Crystal & Space group & System & Theory & Remark & Result & experiment \\
\hline
alpha-quartz SiO2 & P3221 & Ga on Si's site next to Ga on Si's site & PBE0 & - & acceptor level (-/0) above E$_{v}$ 1.82 eV; double acceptor level (2-/-) above E$_{v}$ 3.78 eV & - \\
AgZnGaTe3 & Cm & N on Te's site, site 2a at 0.83 0 0.08 & r²SCAN+rVV10 with HSE06 band edges & - & acceptor level (-/0) above E$_{v}$ 0.03 eV; acceptor level (-/0) below E$_{c}$ 0.94 eV & - \\
AgCu2NbSe4 & P-42m & interstitial H & r²SCAN+rVV10 with HSE06 band edges & - & donor level (0/+) above E$_{v}$ 0.90 eV; donor level (0/+) below E$_{c}$ 1.12 eV; acceptor level (-/0) above E$_{v}$ 1.25 eV; acceptor level (-/0) below E$_{c}$ 0.77 eV & - \\
wurtzite GaN & P6$_{3}$mc & vacancy–Mg complex (V$_\text{Ga}$–Mg$_\text{Ga}$) & r2SCAN & Mg_Ga–v_Ga(+2) can rearrange into a lower defect; the host may rearrange around Mg_Ga–v_Ga(+2); the host may rearrange around Mg_Ga–v_Ga(+1); Mg_Ga–v_Ga can rearrange into a lower defect & double donor level (+/2+) above E$_{v}$ -0.07 eV & - \\
SrYAgS$_{3}$ & Pnma & S monovacancy (V$_\text{S}$), on the 4c site with fractional coordinates (0.12, 0.25, 0.87) & HSE06 & further charges may be stable & transition level (0/2+) above E$_{v}$ 0.72 eV; transition level (0/2+) below E$_{c}$ 1.67 eV & - \\
anti-bixbyite Mg$_{3}$P$_{2}$ & - & P interstitial (P$_\text{i}$) & HSE06 & further charges may be stable & transition level (0/3+) above E$_{v}$ 0.75 eV; transition level (0/3+) below E$_{c}$ 1.50 eV; acceptor level (-/0) above E$_{v}$ 1.46 eV; acceptor level (-/0) below E$_{c}$ 0.78 eV & - \\
sulvanite-type Cu$_{3}$TaTe$_{4}$ & - & Te monovacancy (V$_\text{Te}$) & r²SCAN+rVV10 with HSE06 band edges & - & donor level (0/+) above E$_{v}$ 0.48 eV; donor level (0/+) below E$_{c}$ 1.23 eV; acceptor level (-/0) above E$_{v}$ 1.42 eV; acceptor level (-/0) below E$_{c}$ 0.30 eV & - \\
Ca$_{3}$InP$_{3}$ & Pnma & P interstitial (P$_\text{i}$) & HSE06 & further charges may be stable & transition level (+/3+) above E$_{v}$ 0.30 eV; transition level (+/3+) below E$_{c}$ 1.37 eV; donor level (0/+) above E$_{v}$ 0.65 eV; donor level (0/+) below E$_{c}$ 1.03 eV; acceptor level (-/0) above E$_{v}$ 1.28 eV; acceptor level (-/0) below E$_{c}$ 0.40 eV & - \\
Y$_{3}$ScO$_{6}$ & Cmc2$_{1}$ & substitutional Zr impurity at the Sc site (Zr$_\text{Sc}$) & HSE06 & - & donor level (0/+) above E$_{v}$ 4.65 eV; donor level (0/+) below E$_{c}$ 0.74 eV; acceptor level (-/0) above E$_{v}$ 4.89 eV; acceptor level (-/0) below E$_{c}$ 0.50 eV & - \\
C$_{12}$H$_{6}$Li$_{2}$O$_{4}$ & P2$_{1}$/c & substitutional N impurity at the O site (N$_\text{O}$), 4e (0.08, 0.04, 0.69) & r²SCAN+rVV10 with HSE06 band edges & - & acceptor level (-/0) above E$_{v}$ 2.68 eV; acceptor level (-/0) below E$_{c}$ 0.58 eV & - \\
GaAlSb$_{2}$ & I$\bar{4}$2d & substitutional Fe impurity at the Ga site (Fe$_\text{Ga}$) & r²SCAN+rVV10 with HSE06 band edges & - & acceptor level (-/0) above E$_{v}$ 0.50 eV; acceptor level (-/0) below E$_{c}$ 0.91 eV; double acceptor level (2-/-) above E$_{v}$ 1.25 eV; double acceptor level (2-/-) below E$_{c}$ 0.17 eV & - \\
Ga4AlSb5 & R3m & interstitial Ga & r²SCAN+rVV10 with HSE06 band edges & further charges may be stable & donor level (0/+) above E$_{v}$ 0.96 eV; donor level (0/+) below E$_{c}$ 0.00 eV & - \\
wurtzite ZnO & - & O interstitial (O$_\text{i}$) & DD-RSH-CAM & - & donor level (0/+) above E$_{v}$ 1.67 eV; donor level (0/+) below E$_{c}$ 2.25 eV; transition level (2-/0) above E$_{v}$ 3.91 eV; transition level (2-/0) below E$_{c}$ 0.01 eV & - \\
Cu$_{2}$Ga$_{2}$SeS$_{3}$ & C2 & substitutional Si impurity at the Ga site (Si$_\text{Ga}$) & r²SCAN with HSE06 band edges & - & donor level (0/+) above E$_{v}$ 1.91 eV; donor level (0/+) below E$_{c}$ 0.02 eV & - \\
Sr2LaGaO5 & Fmmm & O vacancy, site 8e at 0.25 0.25 0 & DD-RSH-CAM & further charges may be stable & double donor level (+/2+) above E$_{v}$ 4.39 eV; double donor level (+/2+) below E$_{c}$ 1.91 eV; donor level (0/+) above E$_{v}$ 5.26 eV; donor level (0/+) below E$_{c}$ 1.04 eV & - \\
HfZrO4 & Pc & W on Hf's site, an ordered alloy & PBE0 & some electrons of W_Hf(-4) may be the host's own; some electrons of W_Hf(-6) may be the host's own; W_Hf(-6) may not be converged; the host may rearrange around W_Hf(-6) & transition level (6-/4-) above E$_{v}$ 5.96 eV & - \\
rhombohedral BaTiO3 & R3m & interstitial O & r²SCAN with HSE06 band edges & further charges may be stable & donor level (0/+) above E$_{v}$ 0.95 eV; donor level (0/+) below E$_{c}$ 3.01 eV; transition level (2-/0) above E$_{v}$ 2.77 eV; transition level (2-/0) below E$_{c}$ 1.20 eV & - \\
Cu$_{2}$GaAlSe$_{4}$ & I$\bar{4}$2m & Cu monovacancy (V$_\text{Cu}$) & HSE06 & - & acceptor level (-/0) above E$_{v}$ 0.08 eV; acceptor level (-/0) below E$_{c}$ 1.29 eV & - \\
2H-WSe2 & P63/mmc & Cl on Se's site & HSE06 & - & donor level (0/+) above E$_{v}$ 1.25 eV; donor level (0/+) below E$_{c}$ 0.20 eV & - \\
MgZn$_{2}$(AsO$_{4}$)$_{2}$ & P2$_{1}$/c & Mg monovacancy (V$_\text{Mg}$) & r²SCAN with HSE06 band edges & further charges may be stable & double acceptor level (2-/-) above E$_{v}$ 2.32 eV; double acceptor level (2-/-) below E$_{c}$ 2.57 eV & - \\
Ga$_{2}$TeSe$_{2}$ & I4$_{1}$md & Te monovacancy (V$_\text{Te}$) & DD-RSH-CAM & further charges may be stable & transition level (0/2+) above E$_{v}$ 0.49 eV; transition level (0/2+) below E$_{c}$ 2.46 eV; acceptor level (-/0) above E$_{v}$ 1.91 eV; acceptor level (-/0) below E$_{c}$ 1.04 eV; double acceptor level (2-/-) above E$_{v}$ 2.11 eV; double acceptor level (2-/-) below E$_{c}$ 0.84 eV & - \\
SrCa$_{3}$Te$_{4}$ & Cmmm & substitutional Nd impurity at the Ca site (Nd$_\text{Ca}$), Wyckoff position 2b at (0.5, 0, 0) & r²SCAN+rVV10 with HSE06 band edges & 4f levels left out & donor level (0/+) above E$_{v}$ 2.19 eV; donor level (0/+) below E$_{c}$ 0.13 eV & - \\
Ca$_{3}$WO$_{6}$ & R$\bar{3}$ & O interstitial (O$_\text{i}$) & r²SCAN with HSE06 band edges & further charges may be stable & donor level (0/+) above E$_{v}$ 1.46 eV; donor level (0/+) below E$_{c}$ 3.42 eV; transition level (2-/0) above E$_{v}$ 3.06 eV; transition level (2-/0) below E$_{c}$ 1.82 eV & - \\
zinc-blende ZnSe & - & substitutional N impurity at the Se site (N$_\text{Se}$) & HSE06 & - & acceptor level (-/0) above E$_{v}$ 0.11 eV; acceptor level (-/0) below E$_{c}$ 2.31 eV & ZnSe (F-43m): defect level above the valence band 90 meV (for N, acceptor, approximate), defect level above the valence band 120 meV (for N, acceptor, approximate ionization energy) \\
BaSi(PO$_{4}$)$_{2}$ & C2/m & substitutional Cl impurity at the O site (Cl$_\text{O}$), 4i position, fractional coordinates 0.32, 0, 0.88 & r²SCAN with HSE06 band edges & - & transition level (-/+) above E$_{v}$ 4.20 eV; transition level (-/+) below E$_{c}$ 3.19 eV & - \\
CaAl$_{4}$S$_{7}$ & Pmn2$_{1}$ & Al antisite on the S site (Al$_\text{S}$), Wyckoff position 4b at (0.24, 0.82, 0.35) & r²SCAN with HSE06 band edges & further charges may be stable & triple acceptor level (3-/2-) above E$_{v}$ 4.12 eV; triple acceptor level (3-/2-) below E$_{c}$ 0.40 eV & - \\
InNbO$_{4}$ & C2/m & Nb monovacancy (V$_\text{Nb}$) & r²SCAN with HSE06 band edges & - & transition level (5-/3-) above E$_{v}$ 3.02 eV; transition level (5-/3-) below E$_{c}$ 2.03 eV & - \\
MgGa$_{2}$Se$_{2}$S$_{2}$ & R$\bar{3}$m & substitutional Al impurity at the Mg site (Al$_\text{Mg}$) & HSE06 & - & donor level (0/+) above E$_{v}$ 2.35 eV; donor level (0/+) below E$_{c}$ 0.03 eV & - \\
2H-MoS$_{2}$ & P6$_{3}$/mmc & substitutional C impurity at the S site (C$_\text{S}$) & HSE06 & - & acceptor level (-/0) above E$_{v}$ 0.63 eV; acceptor level (-/0) below E$_{c}$ 0.80 eV; double acceptor level (2-/-) above E$_{v}$ 1.41 eV; double acceptor level (2-/-) below E$_{c}$ 0.03 eV & - \\
YSc$_{3}$Se$_{6}$ & P2$_{1}$/m & interstitial H (H$_\text{i}$) & DD-RSH-CAM & - & donor level (0/+) above E$_{v}$ 1.29 eV; donor level (0/+) below E$_{c}$ 0.03 eV & - \\
Lu3Al5O12 & Ia-3d & interstitial Al & DD-RSH-CAM & further charges may be stable & triple donor level (2+/3+) above E$_{v}$ 6.42 eV; triple donor level (2+/3+) below E$_{c}$ 2.11 eV; double donor level (+/2+) above E$_{v}$ 6.61 eV; double donor level (+/2+) below E$_{c}$ 1.92 eV & - \\
Si$_{2}$ON$_{2}$ & Cmc2$_{1}$ & substitutional B impurity at the N site (B$_\text{N}$) & r²SCAN with HSE06 band edges & further charges may be stable & double donor level (+/2+) above E$_{v}$ 0.59 eV; double donor level (+/2+) below E$_{c}$ 6.01 eV; donor level (0/+) above E$_{v}$ 0.65 eV; donor level (0/+) below E$_{c}$ 5.96 eV; acceptor level (-/0) above E$_{v}$ 3.15 eV; acceptor level (-/0) below E$_{c}$ 3.46 eV & - \\